Calculated properties

## HfY2S5(011) surface (Pnma)
r2SCAN+rVV10 results
surface energy: 0.9 J/m^2

## Ti4Mo (P21/m), (100) surface, 8.9 Å film
vdW-DF-cx results
remark: doubtful: it includes the strain energy of another functional's geometry
surface energy: 2.5 J/m^2

## triiron silicide(0001) surface (P63/mmc), 6.1 Å film
r2SCAN+SOC results
remark: doubtful: it includes the strain energy of another functional's geometry
surface energy: 1.8 J/m^2

## copper(II) thiocyanate(110) surface (P-1)
r2SCAN+rVV10 results
surface energy: 0.2 J/m^2

## TaZn2Ga (P4/mmm), (112) surface
DFT-r2SCAN results
surface energy: 1.8 J/m^2

## AlV2O6 (P42/mnm), (100) surface
DFT-r2SCAN results
surface energy: 0.6 J/m^2

## InAg2Ca(10-10) surface (P63/mmc), 4.1 Å film
SOGGA results
remark: doubtful: it includes the strain energy of another functional's geometry
surface energy: 1.1 J/m^2

## Ga3IrY2(10-10) surface (P63/mmc), 14.1 Å film
r2SCAN+SOC results
remark: doubtful: it includes the strain energy of another functional's geometry
surface energy: 1.2 J/m^2